Calculated properties

According to PBEsol+DMFT, Ru substituting for In in InNbO4 (P2/c) (1 in 4) has a largest lasting moment of a d shell in the paramagnet of 0.928 μB and a largest instantaneous moment of a d shell of 1.381 μB.
At the PBEsol+DMFT level, Sr2CoAuO (P4/mmm) shows a largest lasting moment of a d shell in the paramagnet of 1.183 μB and a largest instantaneous moment of a d shell of 1.553 μB.
According to PBEsol+DMFT, Hf3Mn2Ir (P4/mmm) has a largest lasting moment of a d shell in the paramagnet of 0.445 μB and a largest instantaneous moment of a d shell of 1.870 μB.
According to PBEsol+DMFT, substitutional Ge on the Ga site in MoMnGaC (P-3m1) (site fraction 1/8) has a largest lasting moment of a d shell in the paramagnet of 1.658 μB and a largest instantaneous moment of a d shell of 2.433 μB.